Simulation summary

## Ni₂ZrP₂ [I4/mmm, no. 139], under biaxial strain of +0.5% in the (100) plane
PBEsol results
remark: without LO-TO splitting
highest phonon wavenumber at q = 0 (without LO–TO splitting): 433 cm^-1